V2ZrBaO8 [C2/m]
functional: r²SCAN
bulk elastic modulus: 49 GPa

SnAgPdHf [F-43m]
functional: HSE
bulk elastic modulus: 135 GPa

Pt5AgP [P4/mmm]
functional: GGA-PBEsol
bulk elastic modulus: 238 GPa

MnMgTe4 [P21/c]
functional: r²SCAN+rVV10
bulk elastic modulus: 45 GPa